Calculated properties

Formula & Space group & Case & Functional & V/N [Å³ per atom] \\
\hline
GaAl2N3 & P63mc & - & hybrid DFT (HSE06) & 10.7 \\
Al5As4Sb & I-4m2, tetragonal & uniaxial strain ∥ [001]: +0.5% & PET-OMat-S+D3(BJ) (machine-learned potential) & 24.0 \\